Calculated properties

BaSn2Te3 in Pmc21 by PET-MAD-S 1.6 (machine-learned potential) -> conventional cell volume (12 atoms) 434.3 Å³, volume per atom 36.19 Å³
CaIr2As2 in P3221 by r2SCAN -> unit-cell volume 298.5 Å³, number of formula units Z 3, volume per atom 19.90 Å³